Sb2SeTe2 in R3m
functional: LDA
cell volume V (hexagonal axes, Z = 3): 441.2 Å³

rutile TiO2 in P42/mnm
functional: GFN1-xTB (tight binding)
cell volume V: 55.60 Å³
number of formula units Z: 2
volume per atom: 9.267 Å³

Bi1 Co1 La4 Sb1 in Amm2
functional: AM05
cell volume V: 404.8 Å³
number of atoms in the cell: 14

strontium zirconate in R3c
functional: r²SCAN
remark: doubtful
cell volume V (hexagonal axes): 418.4 Å³
number of atoms in the cell: 30

Cl1 O2 Sb1 Sr1 in P2₁/m
functional: PBEsol
cell volume V: 208.4 Å³
number of atoms in the cell: 10

Cd1 Li2 Mg1 in Fm3̄m
functional: PET-OMAD-S (machine-learned potential)
cell volume V: 287.6 Å³
number of formula units Z: 4

dihafnium selenide in P6₃/mmc
functional: r²SCAN
cell volume V: 125.3 Å³
number of atoms in the cell: 6
volume per atom: 20.88 Å³

Al2 As1 Ga2 P2 Sb1 in Pmm2
functional: HISS
cell volume V (8 atoms): 181.4 Å³